Calculated properties

| formula | space group | method | phonon free energy at 50 K [meV atom⁻¹] | phonon free energy at 100 K [meV atom⁻¹] | phonon free energy at 200 K [meV atom⁻¹] | phonon free energy at 298 K [meV atom⁻¹] | phonon free energy at 600 K [meV atom⁻¹] | phonon free energy at 1000 K [meV atom⁻¹] |
|---|---|---|---|---|---|---|---|---|
| GdNiSb | F-43m | DFT-r2SCAN | 24 | 20 | -3 | -36 | -184 | -439 |